Computed values

Crystal & Symmetry & Theory & Result \\
\hline
Ga3InP4 & P-4m2, #115 & PET-OMat-S+D3(BJ) (machine-learned potential) & volume of the conventional unit cell 171.6 Å³; number of atoms in the cell 8 \\
Cd2AsI & Pmn2_1, #31 & r2SCAN+rVV10 & cell volume (8 atoms) 264.3 Å³ \\
W5Ge3 & I4/mcm, #140 & r²SCAN & conventional cell volume 483.5 Å³; number of formula units Z 4 \\
HfSiO4 & P-42_1m, #113 & r2SCAN+SOC & unit-cell volume (12 atoms) 120.6 Å³ \\